Simulation summary

r2SCAN predicts that InAu2Ag2 [No. 15] has a current spin polarization (I_maj − I_min)/(I_maj + I_min) of 0.00 %, a minimum plasma frequency over all directions of 6.47 eV, an intraband plasma frequency maximised over crystal directions of 7.58 eV, a ρλ figure of merit of 11.7 10⁻¹⁶ Ω m², a ρλ along the best axis of 10.5 10⁻¹⁶ Ω m² and a ρ × λ (worst-case axis) of 12.9 10⁻¹⁶ Ω m².

r2SCAN predicts that AlZn3 [No. 166] has a current spin polarization (I_maj − I_min)/(I_maj + I_min) of 0.00 %, a minimum plasma frequency over all directions of 9.85 eV, an intraband plasma frequency maximised over crystal directions of 10.28 eV, a ρλ figure of merit of 7.3 10⁻¹⁶ Ω m², a ρλ along the best axis of 7.2 10⁻¹⁶ Ω m² and a ρ × λ (worst-case axis) of 7.4 10⁻¹⁶ Ω m².

r2SCAN+rVV10 predicts that Pd2AsSe [P21/c] has a current spin polarization (I_maj − I_min)/(I_maj + I_min) of 0.00 %, an rms electron velocity at the Fermi level of 3.57 10⁵ m/s, a minimum plasma frequency over all directions of 2.31 eV, a ρλ figure of merit of 21.9 10⁻¹⁶ Ω m², a ρλ along the best axis of 14.5 10⁻¹⁶ Ω m² and a ρ × λ (worst-case axis) of 33.5 10⁻¹⁶ Ω m².